Simulation summary

Within DFT-HSE06, Y3ScO6 (Ia-3, #206) is found to have a lattice thermal conductivity along a at 300 K by the Boltzmann equation in HSE06 of 8.34 W/(m K), a lattice thermal conductivity along b at 300 K by the Boltzmann equation in HSE06 of 8.34 W/(m K), a lattice thermal conductivity along c at 300 K by the Boltzmann equation in HSE06 of 8.34 W/(m K), a free path beyond which half of the heat is carried at 300 K by the Boltzmann equation in HSE06 of 67.8 nm, a mean lattice thermal conductivity with one isotope of each element at 300 K by the Boltzmann equation in HSE06 of 8.35 W/(m K) and a share of the heat-carrying phonons' scattering that is by four-phonon collisions at 300 K by the Boltzmann equation in HSE06 of 2.0 %.

Within DFT-HSE06, BaMgScF7 (P21/c, #14) is found to have a lattice thermal conductivity along a at 300 K by the Boltzmann equation in HSE06 of 1.12 W/(m K), a lattice thermal conductivity along b at 300 K by the Boltzmann equation in HSE06 of 1.36 W/(m K), a lattice thermal conductivity along c at 300 K by the Boltzmann equation in HSE06 of 1.41 W/(m K), a free path beyond which half of the heat is carried at 300 K by the Boltzmann equation in HSE06 of 7.6 nm, a mean lattice thermal conductivity with one isotope of each element at 300 K by the Boltzmann equation in HSE06 of 1.30 W/(m K) and a share of the heat-carrying phonons' scattering that is by four-phonon collisions at 300 K by the Boltzmann equation in HSE06 of 12.0 %.

LiNdTi2O6 (Pmc21, #26) was studied in DFT-HSE06, where its lattice thermal conductivity along a at 300 K by the Boltzmann equation in HSE06 equals 4.14 W/(m K), its lattice thermal conductivity along b at 300 K by the Boltzmann equation in HSE06 equals 3.84 W/(m K), its lattice thermal conductivity along c at 300 K by the Boltzmann equation in HSE06 equals 3.80 W/(m K), its free path beyond which half of the heat is carried at 300 K by the Boltzmann equation in HSE06 equals 31.7 nm, its mean lattice thermal conductivity with one isotope of each element at 300 K by the Boltzmann equation in HSE06 equals 3.95 W/(m K) and its share of the heat-carrying phonons' scattering that is by four-phonon collisions at 300 K by the Boltzmann equation in HSE06 equals 4.8 %.